{"compound": "monoclinic Ba2GeTe2Se2", "space_group": "P21/m", "method": "r²SCAN + spin-orbit coupling", "remark": "The undoped crystal's own electrons and holes change the coefficient by 10 μV/K or more up to 10¹⁸ per cm³ at 900 K, and the second set's often at heavier doping and lower temperature too. Those values hang on the gap, and on giving electrons and holes the same relaxation time. r2SCAN usually makes a gap too narrow. HSE06 gives these bands a gap of 1.42 eV", "Seebeck coefficient along the maximum-conductivity direction at zero doping and T = 600 K [uV/K]": 389, "Seebeck coefficient along the maximum-conductivity direction at zero doping and T = 900 K [uV/K]": -504, "intrinsic S at T = 600 K along the principal axis with the second-largest σ [uV/K]": -637, "intrinsic S at T = 900 K along the principal axis with the second-largest σ [uV/K]": 266, "intrinsic Seebeck coefficient along the least conductive principal axis at 600 K [uV/K]": 836, "intrinsic Seebeck coefficient along the least conductive principal axis at 900 K [uV/K]": 527}
{"compound": "monoclinic Ag2CO3", "system": "+1.5% equibiaxial strain in (010)", "method": "HSE06", "calculated smallest direct gap [eV]": 2.856, "strain energy [meV/atom]": 1.149, "average in-plane stress (tensile positive) [GPa]": 0.882}
{"compound": "monoclinic BaMo3O10", "space_group": "P21/c", "system": "barium-site yttrium", "method": "r²SCAN with HSE06 band edges", "remark": "further charges may be stable", "zero-phonon line for hole capture in charge state 0 [eV]": 3.16, "d_FC (hole capture, initial charge state 0) [eV]": 0.76, "average phonon energy for hole capture in charge state 0 [meV]": 85, "Huang–Rhys factor (lower bound) for hole capture in the 0 charge state": 8.9, "classical hole capture barrier from the configuration coordinate diagram (initial charge 0) [eV]": 1.88, "peak photon energy emitted if hole capture by the 0 charge state is radiative [eV]": 2.40}
{"compound": "hexagonal CaYNi4Sn2", "space_group": "P-6m2", "method": "r²SCAN", "occupation n_4d per Y atom": 2.1, "band center ε_4d − E_F of occupied Y states [eV]": -2.49, "occupation n_3d per Ni atom": 9.0, "band center ε_3d − E_F of occupied Ni states [eV]": -1.70, "occupation n_5s per Sn atom": 1.4, "band center ε_5s − E_F of occupied Sn states [eV]": -8.26}
{"compound": "rhombohedral Bi", "method": "PET-OMat-S (machine-learned potential)", "lowest zone-center optical phonon frequency (negative if imaginary) [cm⁻¹]": 78.04}
{"compound": "monoclinic ZrTa5C5", "space_group": "C2/m", "method": "isotropic Eliashberg theory in r²SCAN", "superconducting T_c within the isotropic approximation to Eliashberg theory [K]": 1.1}
{"compound": "orthorhombic La2CuAuZn4Sn2", "space_group": "Amm2", "method": "PET-OMAD-S (machine-learned potential)", "Hill shear modulus [GPa]": 27.82, "modulus of elasticity (Hill average) [GPa]": 74.57, "highest phonon frequency at q = 0 for the cell used in the calculation [cm⁻¹]": 224.8, "ν_H": 0.340, "longitudinal wave velocity of the polycrystalline aggregate [km/s]": 3.714, "transverse wave speed c_T in a polycrystalline solid [km/s]": 1.828}
{"compound": "amorphous Te–O (33.3 at.% Te and 66.7 at.% O)", "system": "nitrogen at an interstitial site", "method": "HSE06", "remark": "this method failed its lab check; a learned potential made the glass", "standard deviation of the thermodynamic transition level ε(+1/-3) with respect to the VBM, over sites [eV]": 0.16}